First-principles data

K2PtCl6-type Rb2HfCl6 by r²SCAN -> volume of the unit cell 1051 Å³, number of formula units Z 4
intermetallic Nd11Ni4In9 (Cmmm) by PBE -> unit cell volume (Z = 2) 1247 Å³, volume per atom 25.98 Å³
LiTaSe2 (R-3m) by HSE06 -> cell volume (hexagonal axes) 427.9 Å³, number of atoms in the cell 24
Cs2PtC2 (cesium platinum carbide) (P-3m1) by r²SCAN -> cell volume V (5 atoms) 146.2 Å³
cubic perovskite LaAlO3 by PBEsol -> conventional cell volume (Z = 1) 53.65 Å³
Ba2TiVS6 (barium titanium vanadium sulfide) (P-3m1) by PBE -> unit cell volume (Z = 1) 225.8 Å³, volume per atom 22.58 Å³
intermetallic Ca2MgCo2 (Immm) by PET-OMat-S (machine-learned potential) -> volume of the unit cell (Z = 2) 207.5 Å³
SrCa2Rh6P6 (strontium calcium rhodium phosphide) (Immm) by r²SCAN -> unit cell volume (Z = 2) 506.7 Å³
Ca2LaO2 (R-3m) by rVV10 -> volume of the unit cell (hexagonal axes, Z = 3) 299.5 Å³
cobalt blue (CoAl2O4) by PET-OMat-S (machine-learned potential) -> conventional cell volume 547.1 Å³, number of atoms in the cell 56
PbTa2O6 (C2/c) by r²SCAN -> unit cell volume 474.1 Å³, number of atoms in the cell 36
intermetallic Ti6GaSn (P-6m2) by SevenNet-l3i5 (machine-learned potential) -> unit cell volume (Z = 1) 137.8 Å³
Ca2PbSnF8 (calcium lead tin fluoride) (P4mm) by PBE+D3(BJ) -> unit cell volume (12 atoms) 185.2 Å³
InP (indium phosphide) by OFR2 -> cell volume (8 atoms) 203.6 Å³
NaN3 (R-3m) by SCAN+rVV10 -> cell volume V (hexagonal axes, 12 atoms) 164.8 Å³
CsBSe3 (P21/c) by AM05 -> unit cell volume (20 atoms) 604.6 Å³